First-principles data

[r2SCAN+rVV10] orthorhombic KNbO3(100) covered by cubic BaSnO3(100): interfacial work of separation = 1.15 J/m2, minimum atom–atom distance between film and substrate = 2.10 Å, potential step due to the interface dipole = 2.30 eV
[r2SCAN+rVV10] cubic CoAl(110) covered by cubic NiAl(110): interfacial work of separation = 4.54 J/m2, minimum atom–atom distance between film and substrate = 2.45 Å, contact potential difference = -0.0987 eV
[r2SCAN+rVV10] I4/mmm Ba2ZrO4(110) on P-4m2 CdZnTe2(100) [zincblende (110)]: interfacial work of separation = 0.66 J/m2, minimum atom–atom distance between film and substrate = 1.91 Å, potential step due to the interface dipole = -0.84 eV
[r2SCAN+rVV10] hexagonal CuAlO2(10-10) covered by tetragonal ZnSnAs2(100): interfacial work of separation = 0.667 J/m2, minimum atom–atom distance between film and substrate = 2.18 Å, potential step due to the interface dipole = 0.308 eV
[r2SCAN+rVV10] orthorhombic NbB(001) covered by tetragonal BaNb4O6(001): interfacial work of separation = 2.74 J/m2, minimum atom–atom distance between film and substrate = 2.08 Å, contact potential difference = -0.18 eV
[r2SCAN+rVV10] AgMg(110)/Ti-ended Ti2AlC(0001): interfacial work of separation = 3.05 J/m2, adhesion energy W_ad (capped at twice the metal's surface energy) = 2.18 J/m2, wetting angle = 0 deg, vertical distance across the interface = 2.50 Å
[r2SCAN+rVV10] tetragonal CdZnTe2(001) [zincblende (100)] covered by cubic CdTe(100), fit 4: interfacial work of separation = 1.50 J/m2, d_min across the interface = 2.65 Å, interface dipole barrier = -0.05 eV
[r2SCAN+rVV10] Cr(110)/MgF2(101) (remark: this method failed a lab check: a work of adhesion's change between two substrates): interfacial work of separation = 0.790 J/m2, adhesion energy W_ad (capped at twice the metal's surface energy) = 0.791 J/m2, wetting angle = 138 deg